Simulation summary

Q: What does r²SCAN+rVV10 give for silicon dichloride (Pnma, #62)?
A: The bulk over shear modulus is 1.66, the longitudinal sound speed is 3.25 km/s, the transverse sound speed is 1.88 km/s, the mean sound speed is 2.09 km/s, the Debye temperature is 207 K and the minimum lattice thermal conductivity is 0.43 W/(m K).

Q: What does r²SCAN with HSE06 band edges give for a La_Sr center in ordered Ba0.5Sr0.5ZnOSe (P3m1, #156) (defect formation energy minimized over growth conditions)?
A: The formation energy with Fermi level in mid gap is -0.54 eV.

Task: estimate the r²SCAN+rVV10 result for 1L-WSi2N4 in contact with CoSi2(110).
Answer: unrelaxed work of separation 0.343 J/m², spacing 3.472 Å, work function of the contact 5.056 eV and change of vacuum level on adding the sheet -0.424 eV

Task: estimate the r²SCAN+rVV10 result for Ba2SiS (Cmcm).
Answer: field gradient Vzz (Si) -4.46 ×10²¹ V/m², field gradient's asymmetry (Si) 0.70, field gradient Vzz (S) 1.05 ×10²¹ V/m², field gradient's asymmetry (S) 0.24, quadrupole coupling size (S) 1.76 MHz and highest NQR line (S) 0.887 MHz

Q: What does r2SCAN give for CoAu3In3Sn (Pmm2, #25) (moments aligned ferromagnetically)?
A: The theoretical band gap is 0.00 eV.

Q: What does r²SCAN+rVV10 give for BiMnSe2I (C2/m)?
A: The elastic constant (C11) is 61.6 GPa, the elastic constant (C12) is 30.9 GPa, the elastic constant (C13) is 20.1 GPa, the elastic constant (C22) is 82.3 GPa, the elastic constant (C23) is 25.0 GPa and the elastic constant (C33) is 61.8 GPa.

Q: What does r²SCAN+rVV10 give for Rb2K4Co2O5 (P4_2/mnm, #136)?
A: The bulk modulus is 44 GPa.

Task: estimate the r2SCAN result for MgZnPdO4 (Imma).
Answer: rms displacement along one axis at 298 K (Mg) 0.070 Å, rms displacement along one axis at 298 K (Zn) 0.076 Å, rms displacement along one axis at 298 K (Pd) 0.053 Å and rms displacement along one axis at 298 K (O) 0.070 Å

Q: What does HSE06 give for ordered CuBS0.5TeSe0.5 (C2, #5)?
A: The theoretical smallest direct gap is 1.752 eV.

Q: What does HSE06 give for the (001) surface of BaSrMnSe3 (Pnma, #62) (top layer Sr, then Se, from the bulk band edges)?
A: The surface ionization energy is 4.89 eV.

Task: estimate the HISS result for BaEuAg2Cu2Ge4 (C222, #21) (+2% strain applied along the [001] axis).
Answer: theoretical band gap 0.00 eV

Task: estimate the r²SCAN+rVV10 result for Y4TeS2 (R-3m, #166).
Answer: magnetic moment 0.00 μB/atom

Task: estimate the MACE-MPA-0 (machine-learned potential) result for Lu4Te3S3O (C2).
Answer: highest zone-centre vibration of the computed cell 355.3 cm⁻¹

Task: estimate the r2SCAN result for MoPd3 (R-3m, #166) ([1-100]–[11-20] shear strain: +6.75%).
Answer: theoretical band gap 0.00 eV

Q: What does LDA give for Ti3PdPt2Ge2Si (Amm2, #38) (remark: doubtful: the average over energy may be far from the value at the Fermi level itself, and can even change the other way)?
A: The density of states within about 0.4 eV of the Fermi level is 0.675 states/eV per atom.

Task: estimate the r2SCAN result for Nb6CoGa2 (P-62m, #189).
Answer: formation energy -0.25 eV/atom

Q: What does HSE06 give for BiFe2Si2O9 (P1)?
A: The sizes of the largest moments within atomic spheres (Fe) is 4.02 μB.

Q: What does HSE06+SOC give for Ag6TeO6 (R-3)?
A: The undoped Seebeck coefficient (900 K) is -435 μV/K.

Task: estimate the r2SCAN result for MgSeO3 (Pnma).
Answer: bulk over shear modulus 1.82, longitudinal sound speed 6.17 km/s, transverse sound speed 3.48 km/s, mean sound speed 3.87 km/s, Debye temperature 480 K and minimum lattice thermal conductivity 1.3 W/(m K)

Q: What does r2SCAN give for CaWB3 (P2_1/m, #11)?
A: The colour CIELAB (L*) is 75, the colour CIELAB (a*) is 1, the colour CIELAB (b*) is 1 and the colour CIELAB (C*) is 1.

Q: What does r²SCAN+rVV10 give for PdGeTe4 (P2/m, #10)?
A: The width of hyperbolic range is 0.00 eV and the mean interband ε2 from 800 to 2500 nm is 71.

Task: estimate the r2SCAN result for Sr2AgZn4Ga3 (P-4m2, #115).
Answer: volume 20.5 Å³/atom

Task: estimate the r2SCAN result for ordered Sr0.5Ca1.5RhAgN (Fmmm, #69).
Answer: transverse speed of sound in a polycrystal 2.704 km/s and elastic Debye temperature 330.9 K

Task: estimate the r2SCAN result for Nd4InTe3 (I4/mmm, #139).
Answer: volume 32.4 Å³/atom

Q: What does r2SCAN give for Si7C (P-4m2, #115) (-0.8% equibiaxial strain in (110))?
A: The lowest optical phonon at the zone centre (negative if imaginary) is 122.5 cm⁻¹, the mean lattice thermal conductivity at 300 K is 39.42 W/(m K), the lattice thermal conductivity across the c axis at 300 K is 40.78 W/(m K), the lattice thermal conductivity along the c axis at 300 K is 36.69 W/(m K) and the mean lattice thermal conductivity at 300 K with a single isotope of each element is 40.62 W/(m K).

Task: estimate the r2SCAN result for lutetium scandate (P6_3/mmc, #194).
Answer: hole mass (in the ab plane) 2.4 m_e and hole mass (along c) 0.76 m_e

Task: estimate the r2SCAN result for SrAg12 (I4/mmm, #139).
Answer: shear modulus 22.9 GPa, Young's modulus 62.9 GPa, Poisson ratio 0.37, density 9.11 g/cm³, hydrostatic bulk modulus 82.8 GPa and universal anisotropy index 0.85

Q: What does r²SCAN+rVV10+SOC give for TiAu4 (I4/m, #87) (-1% equibiaxial strain in (001))?
A: The volume is 16.5 Å³/atom.

Task: estimate the r²SCAN+rVV10 result for La3BiN (P-1).
Answer: energy above hull 74 meV/atom, cohesive energy 5.15 eV/atom, density 7.77 g/cm³ and formation energy with spin-orbit coupling -1.132 eV/atom

Q: What does r2SCAN give for LaNiCuAl5 (Imm2, #44)?
A: The resistivity times mean free path along worst axis is 18.5 ×10⁻¹⁶ Ω m².

Q: What does PBEsol give for Y6N3S2O (C2/m, #12)?
A: The bulk modulus is 137 GPa.

Q: What does r2SCAN give for BaCrS3 (Pnma)?
A: The shear modulus is 10.3 GPa, the Young's modulus is 28.8 GPa, the Poisson ratio is 0.40, the density is 4.29 g/cm³, the hydrostatic bulk modulus is 48.7 GPa and the universal anisotropy index is 18.